DFT results

r2SCAN+rVV10 gives hexagonal SnSb2Te4 in P6_3mc a unit cell volume (14 atoms) of 457.8 Å³.
PBEsol+D3 gives tetragonal Na2HgO2 in I4/mmm a unit cell volume (10 atoms) of 146.7 Å³ and a volume per atom of 14.67 Å³.
PET-OMat-S (machine-learned potential) predicts that SrGeS2 in R-3m has a unit cell volume (hexagonal axes, Z = 3) of 290.8 Å³.
r2SCAN gives hexagonal BaPtSi in P-6m2 a unit cell volume of 76.74 Å³ and a number of atoms in the cell of 3.
r2SCAN predicts that NaAuRe2O8 in I-4 has a unit cell volume of 334.0 Å³ and a number of formula units Z of 2.
PBE predicts that tetragonal Hf4OsCu3 in I4_1/amd has a unit cell volume (32 atoms) of 549.8 Å³.
PET-OMAD-S (machine-learned potential) predicts that trigonal Pb2SnS3 in P-3m1 has a unit cell volume (6 atoms) of 150.0 Å³.
r2SCAN gives tetragonal ScSnTe in P4/nmm a unit cell volume (Z = 2) of 151.7 Å³.
r2SCAN gives tetragonal Hf5CrSb2 in I4/mcm a unit cell volume (32 atoms) of 666.6 Å³.
r2SCAN predicts that trigonal Cu2Al3 in P-3m1 has a unit cell volume (5 atoms) of 72.58 Å³.
PET-OMat-S (machine-learned potential) gives rhombohedral CdB2GeO6 in R-3 a unit cell volume (hexagonal axes, Z = 3) of 303.6 Å³.
r2SCAN+U+rVV10 predicts that monoclinic CsLiMoBr6 in C2 has a unit cell volume of 642.1 Å³ and a number of atoms in the cell of 18.
PBEsol gives TaNi2 in I4/mmm a unit cell volume (Z = 2) of 76.62 Å³.
r2SCAN gives tetragonal Ta4AlGe in P4/mcc a unit cell volume of 202.8 Å³ and a number of atoms in the cell of 12.
PBEsol gives trigonal ZrGeC2 in P3m1 a unit cell volume of 56.43 Å³, a number of atoms in the cell of 4 and a volume per atom of 14.11 Å³.
r2SCAN predicts that orthorhombic KPH2 in Imm2 has a unit cell volume (Z = 2) of 161.6 Å³ and a volume per atom of 20.19 Å³.
r2SCAN gives rhombohedral Sr2SiGeH12 in R-3m a unit cell volume (hexagonal axes, 48 atoms) of 481.2 Å³.
r2SCAN predicts that orthorhombic Zr4NiCu in Cmmm has a unit cell volume (Z = 2) of 227.0 Å³.
r2SCAN+rVV10 predicts that NaFeGe2O6 in C2/c (remark: not the ground state) has a unit cell volume (Z = 4) of 462.2 Å³.
r2SCAN predicts that monoclinic Cu13Ga2 in C2/m has a unit cell volume (30 atoms) of 354.6 Å³.
r2SCAN gives rhombohedral Ca2Ni15Zn2 in R-3m a unit cell volume (hexagonal axes, Z = 3) of 716.5 Å³.
PBEsol predicts that triclinic CuMnGaS3 in P1 has a unit cell volume (Z = 1) of 114.2 Å³.
WC gives Cd2PtO4 in Cmmm a unit cell volume (14 atoms) of 195.7 Å³.
r2SCAN predicts that tetragonal PtCu in P4/mmm has a unit cell volume of 26.96 Å³ and a number of formula units Z of 1.